When monoclinic Ca₂Sn₃Al in Cm, #8 (on the lattice of Ca2Ga3Al) is calculated with HSE12, the theoretical energy band gap is 0.0 eV. When tetragonal RbMnSe₂ in I4̄m2, #119 is calculated with HSE06, the net spin moment is 1.0 μB per atom. When monoclinic Ta₂PdSe₂S₄ in C2/m, #12 is calculated with HSE06 with spin–orbit coupling, the Seebeck coefficient along the most conductive principal axis at 300 K without doping is -20 μV K⁻¹, the Seebeck coefficient along the most conductive principal axis at 600 K without doping is -11 μV K⁻¹, the Seebeck coefficient S of the undoped material at 300 K along the axis of second-highest conductivity is -22 μV K⁻¹, the Seebeck coefficient S of the undoped material at 600 K along the axis of second-highest conductivity is -18 μV K⁻¹ and the Seebeck coefficient S of the undoped material at 900 K along the axis of second-highest conductivity is -23 μV K⁻¹. When cubic NbSb in P2₁3, #198 is calculated with r2SCAN, the ratio of absorption cross-section to particle volume for a small sphere suspended in water at wavelengths of 400 to 700 nm is 12 μm²/μm³ and the ratio of absorption cross-section to particle volume for a small sphere suspended in water at wavelengths of 700 to 1350 nm is 6.3 μm²/μm³. We ran SevenNet-0 (machine-learned potential) on trigonal Pd₉Mg₂Cd in P3̄m1, #164 and found that its C44 is 21.67 GPa, its Poisson's ratio (Voigt–Reuss–Hill average) is 0.406, its vL (polycrystal) is 4.091 km/s, its S-wave velocity of the polycrystalline material is 1.631 km/s and its elastic-constant Debye temperature TD is 218.2 K. We ran SevenNet-l3i5 (machine-learned potential) on orthorhombic ScGe₃ in Cmcm, #63 and found that its V/N is 19 Å³ per atom. When the (20-1) surface of TiV2Se4 in C2/m (ending in Se over VSe) is calculated with r2SCAN, the WF is 4.7 eV. When Sr2Cu2CoAlO7 in Ima2 is calculated with HSE06, the theoretical energy band gap is 3.3 eV. We ran HSE06 with spin–orbit coupling on electrons in PtSnSe in Pca21 and found that its Seebeck coefficient at 300 K and a carrier concentration of 1e+18 cm⁻³ is -362 μV K⁻¹, its Seebeck coefficient at 300 K and a carrier concentration of 1e+19 cm⁻³ is -189 μV K⁻¹, its Seebeck coefficient at 300 K and a carrier concentration of 1e+20 cm⁻³ is -85 μV K⁻¹ and its Seebeck coefficient at 300 K and a carrier concentration of 1e+21 cm⁻³ is -32 μV K⁻¹. When Sc2ZnSi in P21/m is calculated with r2SCAN, the Drude plasma frequency is 3.25 eV, the vF,rms is 3.26 ×10⁵ m/s, the ρ0 × λ is 16.1 ×10⁻¹⁶ Ω m², the minimum unscreened plasma frequency is 2.75 eV, the ωp,max is 3.68 eV and the best-axis ρλ is 12.6 ×10⁻¹⁶ Ω m². We ran r2SCAN+U on triclinic BaCo₂(AsO₄)₂ (BCAO) in P1̄, #2 and found that its antiferromagnetic transition temperature is 4.8 K, its TMF is 9.4 K, its TCW is -10 K, its energy width of the spin-wave spectrum is 2.1 meV, its spin-wave velocity along the fastest direction is 0.95 km/s and its lowest magnon velocity is 0.27 km/s. Measurements on BaCo2(AsO4)2 (R-3) find a Néel temperature of 5.35 K and a Curie-Weiss temperature of 35 K (single crystal, in the basal plane, Curie-Weiss fit above 150 K). When hexagonal Sc₂InN in P6₃/mmc, #194 (on the lattice of Y2InN) is calculated with PBEsol, the density of states within about 0.2 eV of the Fermi energy is 0.696 states/eV per atom. When tetragonal Ni₂Pd₉Zn in P4/mmm, #123 is calculated with r2SCAN, the Vzz(Ni) is 1.95 ×10²¹ V/m², the asymmetry parameter of the electric field gradient at Ni is 0.00, the abs(CQ) for Ni is 7.64 MHz, the highest Ni NQR frequency is 3.82 MHz and the Vzz(Zn) is 0.03 ×10²¹ V/m². When hole transport in B1 cesium fluoride is calculated with r2SCAN with spin–orbit coupling, the Seebeck coefficient at 300 K and a carrier concentration of 1e+18 cm⁻³ is 756 μV K⁻¹, the Seebeck coefficient at 300 K and a carrier concentration of 1e+19 cm⁻³ is 558 μV K⁻¹, the Seebeck coefficient at 300 K and a carrier concentration of 1e+20 cm⁻³ is 361 μV K⁻¹ and the Seebeck coefficient at 300 K and a carrier concentration of 1e+21 cm⁻³ is 175 μV K⁻¹. We ran r2SCAN on La2FePt3Ge4 in P-4m2 and found that its density of states at the Fermi level is 0.44 per eV per atom. We ran r2SCAN on hexagonal NbP (niobium phosphide) in P6̄m2, #187 and found that its phonon frequency ω of the mode with the highest Raman intensity is 366 cm-1. When monoclinic Tl₄CeTe₄ in C2/m, #12 is calculated with r2SCAN with spin–orbit coupling, the valence-band spin splitting is 0.00 meV, the VB spin-splitting coefficient α is 0.00 eV Å, the conduction-band spin splitting is 0.00 meV and the spin-splitting strength α in the conduction band is 0.00 eV Å. We ran HSE06 on electrons in TmNbO4 in C2/c and found that its Seebeck coefficient at 600 K and a carrier concentration of 1e+18 cm⁻³ is -768 μV K⁻¹, its Seebeck coefficient at 600 K and a carrier concentration of 1e+19 cm⁻³ is -570 μV K⁻¹, its Seebeck coefficient at 600 K and a carrier concentration of 1e+20 cm⁻³ is -374 μV K⁻¹ and its Seebeck coefficient at 600 K and a carrier concentration of 1e+21 cm⁻³ is -188 μV K⁻¹. When P212121 ZnO2H2(001) on Pnma Mg2SiO4(010) is calculated with r2SCAN+rVV10 with HSE06 band edges, the valence band offset (ZnO₂H₂ relative to Mg₂SiO₄) is 0.0258 eV and the conduction band offset (ZnO₂H₂ relative to Mg₂SiO₄) is -1.83 eV. We ran HSE06 on tetragonal MgB₂Se₄ in I4/m, #87 (on the lattice of MgB2S4) and found that its theoretical energy band gap is 1.7 eV. When triclinic CuMgP₂O₇ in P1̄, #2 is calculated with r2SCAN shifted to the HSE06 gap, the refractive index n for 589 nm light polarised almost normal to the a–b plane is 1.60, the RI at 589 nm (vibration direction 25° from b) is 1.69 and the refractive index at 589 nm in a direction 16° from the a axis is 1.70. When orthorhombic Li₂(N₂H₄)(BH₄)₂ in P2₁2₁2₁, #19 is calculated with r2SCAN+rVV10, the bulk modulus (K) is 15.2 GPa. When orthorhombic GaAlBi₂ in Pmm2, #25 (+3% biaxial strain in the (001) plane, other dimensions held) is calculated with PBEsol, the mean in-plane normal stress in the tension-positive convention is 2.507 GPa. When orthorhombic SrCa₃Sn₂ in Pmc2₁, #26 is calculated with r2SCAN with spin–orbit coupling (remark: The undoped crystal's own electrons and holes change the coefficient by 10 μV/K or more up to 10¹⁸ per cm³ at 600 K and up to 10¹⁹ at 900 K, and the second set's often at heavier doping and lower temperature too. Those values, of which some even have their sign reversed, hang on the gap, and on giving electrons and holes the same relaxation time. r2SCAN usually makes a gap too narrow. HSE06 gives these bands a gap of 0.57 eV), the Seebeck coefficient S of the undoped material at 300 K is -258 μV K⁻¹, the Seebeck coefficient S of the undoped material at 600 K is -160 μV K⁻¹ and the Seebeck coefficient S of the undoped material at 900 K is -147 μV K⁻¹.